| Compound | Space group | Functional | Remark | Result |
|---|---|---|---|---|
| monoclinic BaNb3O7N(100) surface | Cm, monoclinic | r²SCAN | - | surface energy 0.45 J/m² |
| tetragonal Sr2CoFeO6 | I4/mmm, tetragonal | r²SCAN+U | metallic, and in good metals electrons carry most of the heat | bulk over shear modulus 1.60; longitudinal sound speed 6.82 km/s; transverse sound speed 3.98 km/s; mean sound speed 4.42 km/s; Debye temperature 584 K; minimum lattice thermal conductivity 1.6 W/(m K) |